Computed values

When Zr3Co3CuSnBi2 (Imm2) is calculated with r2SCAN+rVV10, the mass density is 9.73 g/cm3, the E_hull (compound itself excluded from the hull) is 89 meV atom⁻¹ and the cohesive energy per atom is 4.89 eV/atom.